Calculated properties

| formula | symmetry | case | method | remark | result |
|---|---|---|---|---|---|
| Ti6InPb | Pm-3 | - | r²SCAN | - | bulk modulus 116 GPa |
| cubic LaNi₂ (111)/fluorite-type NiSi₂ (111) interface | - | - | r²SCAN+rVV10 | - | shortest distance across 2.22 Å |
| ZnIn2Te2Se2 | C2 | - | r²SCAN+rVV10 | - | computed band gap 1.10 eV |
| AlGaMo | No. 141 | - | r²SCAN | - | net magnetic moment 0.00 μB/atom |
| Na5LiSbAs | R3m | - | PET-OMat-S (machine-learned potential) | - | volume 26.5 Å³/atom |
| HgCaO₂ | No. 166 | T = 600 K | r²SCAN | - | lattice thermal conductivity within one 100 nm grain (a) 5.2 W/(m K); lattice thermal conductivity within one 100 nm grain (b) 5.2 W/(m K); lattice thermal conductivity within one 100 nm grain (c) 6.7 W/(m K) |
| Pb3Mg2S5 | C2/m | - | GGA-PBEsol | - | computed band gap 0.82 eV |
| AlZnCu₆ | No. 187 | neutral interstitial C atom, 24-atom supercell, referenced to the pure elements | GGA-PBEsol | - | formation energy 2.68 eV |
| Hf₃Si₃N₈ | No. 166 | - | HISS+SOC | - | computed band gap 2.92 eV |
| a-Mg₀.₇Ta₀.₃O₁.₄₅ gate dielectric on GaN | - | - | r²SCAN | a learned potential made the glass | insulator density 5.20 g/cm³; insulator's optical permittivity 3.30 |
| GaSiIO₆ | No. 149 | - | RPA@r²SCAN | - | formation energy -1.27 eV/atom |
| Ho/CdSe (0001̄) interface | - | - | r²SCAN | - | interface energy -2.93 J/m² |